DFT results

CdLa₂MnO₆ (space group R3, #146), R3 order with 71% unlike pairs by PBEsol → volume 13.4 Å³/atom
La₄Cu₄O₄Se₃S (space group P4mm, #99) by r²SCAN → nearest neighbours (Cu–S) 2.37 Å, nearest neighbours (La–O) 2.37 Å, nearest neighbours (Cu–Se) 2.52 Å